Simulation summary

formula; space group; method; result
BiNbCl8; P2; MACE-MPA-0+D3(BJ) (machine-learned potential); "conventional cell volume (10 atoms) 288.4 Å³; volume per atom 28.84 Å³"
FeCu3Zn4 intermetallic; P4/mmm; r²SCAN; conventional cell volume (8 atoms) 99.92 Å³
selenium; P3_121; LDA; conventional cell volume (3 atoms) 70.64 Å³
In; R-3m; LDA; conventional cell volume (hexagonal axes, 3 atoms) 75.75 Å³
Bi2SeTe2; C2/m; HSE06+D3(BJ); conventional cell volume (10 atoms) 305.8 Å³
strontium gold bismuth antimonide Sr4Au4BiSb; P4/m; r²SCAN; conventional cell volume (10 atoms) 283.1 Å³
La3Mg3Ni2Al; P-62m; PBEsol; conventional cell volume (9 atoms) 203.0 Å³
PZT 50/50; I4mm; SevenNet-0 (machine-learned potential); "conventional cell volume 284.7 Å³; number of atoms in the cell 20; volume per atom 14.24 Å³"
potassium nickel phosphide K2NiP2; Cmcm; r2SCANh; "conventional cell volume 487.4 Å³; number of atoms in the cell 20; volume per atom 24.37 Å³"
Ga5PBi3Sb; Imm2; HSE06; "conventional cell volume 575.7 Å³; number of atoms in the cell 20"
Ni3Ag3Sn2 intermetallic; Pm; PBEsol; "conventional cell volume 123.1 Å³; number of atoms in the cell 8"
magnesium aluminum oxide Mg2Al2O5; C2/m; r²SCAN; conventional cell volume (144 atoms) 1346 Å³
ordered Hf0.5Zr0.5C; P-6m2; r²SCAN; conventional cell volume (4 atoms) 60.26 Å³
barium lead lutetium oxide BaPbLu4O8; Amm2; r²SCAN; "conventional cell volume (Z = 2) 412.7 Å³; volume per atom 14.74 Å³"
FeZn3C4; Immm; LAK; "conventional cell volume (16 atoms) 164.6 Å³; volume per atom 10.29 Å³"
WRu3Si4; R3; LDA; conventional cell volume (hexagonal axes, Z = 3) 313.6 Å³
potassium platinum antimonide K2PtSb2; Cmcm; r2SCAN+rVV10; conventional cell volume (20 atoms) 637.2 Å³
Ta2Si3C5; P3m1; PBE; "conventional cell volume 120.1 Å³; number of formula units Z 1"
KSm3Ni2Cu6Si6As2; P-4m2; r²SCAN; "conventional cell volume 339.8 Å³; number of atoms in the cell 20; volume per atom 16.99 Å³"
scandium nickel phosphide Sc2Ni8P; Amm2; r²SCAN; "conventional cell volume 279.6 Å³; number of formula units Z 2"
copper indium gallium oxide Cu2InGaO4; C2/m; PBEsol; "conventional cell volume 196.9 Å³; number of formula units Z 2"
barium copper silver oxide BaCuAgO2; C2/c; MACE-MPA-0 (machine-learned potential); "conventional cell volume (20 atoms) 365.5 Å³; volume per atom 18.27 Å³"
copper nickel oxide CuNi2O4; Fd-3m; PBEsol; "conventional cell volume 527.6 Å³; number of atoms in the cell 56"
lanthanum osmium silicide LaOs2Si2; I4/mmm; r²SCAN; "conventional cell volume (10 atoms) 179.6 Å³; volume per atom 17.96 Å³"
aluminum arsenide; Pa-3; PBEsol; "conventional cell volume 335.1 Å³; number of formula units Z 8"
vanadium iron telluride V4FeTe4; I4/m; PBEsol; conventional cell volume (Z = 2) 347.2 Å³
LaFe4Ni5In2 intermetallic; P4/mbm; PBE; conventional cell volume (Z = 2) 349.4 Å³
zincblende aluminum phosphide; F-43m; PBE+D4; "conventional cell volume 161.9 Å³; number of formula units Z 4"
cesium actinium cadmium telluride CsAcCdTe3; Cmcm; r²SCAN; conventional cell volume (Z = 4) 1032 Å³
Mg5Pd2Sn2; Cmce; r²SCAN; conventional cell volume (36 atoms) 750.6 Å³
LaInSnBi; Pmmm; r2SCAN+rVV10; "conventional cell volume 113.2 Å³; number of atoms in the cell 4"
Ta5VB4; P-3m1; PBE; "conventional cell volume 266.0 Å³; number of formula units Z 2"